DFT results

trigonal Mo₂C (P3̄m1, No. 164)
functional: r2SCAN meta-GGA
spectral width of the indefinite-permittivity range: 0.00 eV
mean imaginary part of the interband dielectric function from 800 to 2500 nm: 37

orthorhombic LaNi₄Al (Cmmm, No. 65)
functional: r2SCAN meta-GGA
spectral width of the indefinite-permittivity range: 0.00 eV
mean imaginary part of the interband dielectric function from 800 to 2500 nm: 50

monoclinic In₈Bi₃ (C2/m, No. 12)
functional: r²SCAN+rVV10
spectral width of the indefinite-permittivity range: 0.00 eV
mean imaginary part of the interband dielectric function from 800 to 2500 nm: 64

BaIn2As (P4mm)
functional: r²SCAN+rVV10
spectral width of the indefinite-permittivity range: 0.34 eV
mean imaginary part of the interband dielectric function from 800 to 2500 nm: 9.3

Sr2PdAg2 (C2/m)
functional: r2SCAN meta-GGA
spectral width of the indefinite-permittivity range: 0.00 eV
mean imaginary part of the interband dielectric function from 800 to 2500 nm: 25

monoclinic Au₄In₂Si (P2₁/m, No. 11)
functional: r2SCAN meta-GGA
spectral width of the indefinite-permittivity range: 0.00 eV
mean imaginary part of the interband dielectric function from 800 to 2500 nm: 60

orthorhombic Rh₈SnSb₂ (Immm, No. 71)
functional: r2SCAN meta-GGA
spectral width of the indefinite-permittivity range: 0.00 eV
mean imaginary part of the interband dielectric function from 800 to 2500 nm: 58

trigonal AlSnS₂ (P3m1, No. 156)
functional: r²SCAN+rVV10
spectral width of the indefinite-permittivity range: 0.36 eV
mean imaginary part of the interband dielectric function from 800 to 2500 nm: 8.8

tetragonal Ca₂Pt₃InAl₄ (P4̄m2, No. 115)
functional: r2SCAN meta-GGA
spectral width of the indefinite-permittivity range: 0.00 eV
mean imaginary part of the interband dielectric function from 800 to 2500 nm: 35

rhombohedral YNi₈In₃ (R3m, No. 160)
functional: r2SCAN meta-GGA
spectral width of the indefinite-permittivity range: 0.00 eV
mean imaginary part of the interband dielectric function from 800 to 2500 nm: 55

orthorhombic ordered Mg₂.₅Zn₀.₅Al (Cmcm, No. 63)
functional: r2SCAN meta-GGA
spectral width of the indefinite-permittivity range: 0.00 eV
mean imaginary part of the interband dielectric function from 800 to 2500 nm: 86

rhombohedral Y₂ZnTe (R3̄m, No. 166)
functional: r²SCAN+rVV10
spectral width of the indefinite-permittivity range: 0.00 eV
mean imaginary part of the interband dielectric function from 800 to 2500 nm: 17

orthorhombic ZrVCo (Imma, No. 74)
functional: r2SCAN meta-GGA
spectral width of the indefinite-permittivity range: 0.00 eV
mean imaginary part of the interband dielectric function from 800 to 2500 nm: 48

hexagonal CaMgRh (P6̄2m, No. 189)
functional: r2SCAN meta-GGA
spectral width of the indefinite-permittivity range: 0.00 eV
mean imaginary part of the interband dielectric function from 800 to 2500 nm: 43

rhombohedral Pt₆Zn₈Al (R3̄, No. 148)
functional: r2SCAN meta-GGA
spectral width of the indefinite-permittivity range: 0.00 eV
mean imaginary part of the interband dielectric function from 800 to 2500 nm: 39

rhombohedral ThTiPt₄Al₂ (R3̄m, No. 166)
functional: r2SCAN meta-GGA
spectral width of the indefinite-permittivity range: 0.00 eV
mean imaginary part of the interband dielectric function from 800 to 2500 nm: 54

tetragonal Y₂Zn₅Ga₃ (P4̄m2, No. 115)
functional: r2SCAN meta-GGA
spectral width of the indefinite-permittivity range: 0.00 eV
mean imaginary part of the interband dielectric function from 800 to 2500 nm: 28

tetragonal ScIn₂Al (P4/mmm, No. 123)
functional: r2SCAN meta-GGA
spectral width of the indefinite-permittivity range: 0.00 eV
mean imaginary part of the interband dielectric function from 800 to 2500 nm: 23

orthorhombic BaZnInGa₂ (Imm2, No. 44)
functional: r2SCAN meta-GGA
spectral width of the indefinite-permittivity range: 0.00 eV
mean imaginary part of the interband dielectric function from 800 to 2500 nm: 22

orthorhombic SrPtSn (Pnma, No. 62)
functional: r2SCAN meta-GGA
spectral width of the indefinite-permittivity range: 0.00 eV
mean imaginary part of the interband dielectric function from 800 to 2500 nm: 35

monoclinic La₂Mg₃Ag₂ (C2/m, No. 12)
functional: r2SCAN meta-GGA
spectral width of the indefinite-permittivity range: 0.00 eV
mean imaginary part of the interband dielectric function from 800 to 2500 nm: 43

tetragonal Ca₂FeAgN (P4/mmm, No. 123)
functional: r2SCAN meta-GGA
spectral width of the indefinite-permittivity range: 0.00 eV
mean imaginary part of the interband dielectric function from 800 to 2500 nm: 10

tetragonal Sr₂Ir₄InSn₃ (P4̄m2, No. 115)
functional: r2SCAN meta-GGA
spectral width of the indefinite-permittivity range: 0.00 eV
mean imaginary part of the interband dielectric function from 800 to 2500 nm: 39

stage-2 LiC₁₂
functional: r²SCAN+rVV10
spectral width of the indefinite-permittivity range: 0.00 eV
mean imaginary part of the interband dielectric function from 800 to 2500 nm: 1.2